At the PBEsol level, orthorhombic MgCu$_2$SiS$_2$Te$_2$ [No. 42] shows a cell volume V (32 atoms) of 710.8 Å³.
At the WC level, rhombohedral Ta$_2$Mn$_3$Si [No. 166] shows a cell volume V (hexagonal axes, 18 atoms) of 235.1 Å³.
According to PET-OMAD-S (machine-learned potential), rhombohedral CdB [No. 166] has a cell volume V (hexagonal axes, 12 atoms) of 161.9 Å³.
According to PBEsol, tetragonal HfNbMo$_2$ [No. 123] has a cell volume V (4 atoms) of 67.87 Å³ and a volume per atom of 16.97 Å³.
At the r2SCAN level, tetragonal BaCuAg$_2$In [No. 107] shows a cell volume V of 243.6 Å³ and a number of atoms in the cell of 10.
According to rVV10, beryl (Be$_3$Al$_2$Si$_6$O$_{18}$) has a cell volume V of 697.7 Å³, a number of formula units Z of 2 and a volume per atom of 12.03 Å³.
At the r2SCAN+rVV10 level, orthorhombic Ca$_3$Hf$_2$O$_7$ [No. 68] shows a cell volume V of 640.3 Å³, a number of atoms in the cell of 48 and a volume per atom of 13.34 Å³.
According to r2SCAN, monoclinic Y$_5$Se$_7$ [No. 12] has a cell volume V (Z = 2) of 624.6 Å³.
At the r2SCAN level, orthorhombic CdMg$_2$HgS$_3$Se [No. 38] shows a cell volume V of 399.4 Å³ and a number of formula units Z of 2.
According to PBE+D3(BJ), rhombohedral Al$_2$AsSb [No. 160] has a cell volume V (hexagonal axes) of 310.7 Å³ and a number of formula units Z of 3.
According to r2SCANh, hexagonal InGaO$_3$ [No. 194] has a cell volume V (10 atoms) of 113.9 Å³.
According to PBE, TaNbRu5Co [Immm] has a cell volume V (16 atoms) of 230.1 Å³.
According to r2SCAN, cubic Lu$_3$Pd$_8$Sb$_4$ [No. 225] has a cell volume V of 2238 Å³ and a number of atoms in the cell of 120.
According to r2SCAN, 6H-perovskite Ba$_3$LaRu$_2$O$_9$ has a cell volume V (30 atoms) of 465.3 Å³ and a volume per atom of 15.51 Å³.
According to SOGGA, Sr6TaO8 [Fm-3m] has a cell volume V of 1026 Å³, a number of atoms in the cell of 60 and a volume per atom of 17.10 Å³.
According to PBEsol, monoclinic Cu$_2$Cr$_2$O$_7$ (copper(I) dichromate) [No. 12] has a cell volume V (22 atoms) of 274.1 Å³ and a volume per atom of 12.46 Å³.